Formula & Space group & Case & Method & Result \\
\hline
monoclinic SrCmI$_{4}$ & C2/c & - & r²SCAN+rVV10 & enthalpy of formation -1.6 eV per atom \\
TaMn2Ga & P4/mmm & +3.6% biaxial strain in the (001) plane, other dimensions held & rMS-RPBEl & D(E) averaged from about 0.2 eV below to about 0.2 eV above E$_{F}$ 0.711 states/eV per atom; mean Fermi speed 2.839 10⁵ m/s; degree of spin polarisation around E$_{F}$ 17.77 %; largest atomic spin magnetic moment 2.509 Bohr magnetons \\
tetragonal Ti$_{5}$In$_{4}$Si & P4/mmm & - & r²SCAN & theoretical band gap E$_{g}$ 0.0 eV \\
monoclinic SnGe$_{5}$ & Cm & at 0.5 GPa & GGA-PBEsol & mean atomic volume 25 Å3/atom \\
4H-zinc(II) sulfide & P6$_{3}$mc & - & r²SCAN & CBM shift per unit temperature at 300 K excluding lattice expansion -0.26 meV/K; zero-point renormalization of the conduction band minimum at fixed lattice parameters -51 meV; conduction band edge shift at 300 K (fixed lattice) -105 meV \\
NaAgSnCl4 & Imma & - & r²SCAN+rVV10 & m*$_{h}$,∥c 1.3 m_0; hole effective mass along the b axis 4.0 m_0; hole mass along the a-axis 4.5 m_0 \\
hexagonal thallium cobalt trichloride & P6$_{3}$/mmc & - & r²SCAN+U & valence-band separation E$_{v1}$ − E$_{v2}$ within the VBM spin channel 0.00 eV \\
tetragonal TeSe & I4/m & - & r²SCAN+rVV10 & mean atomic volume 30 Å3/atom \\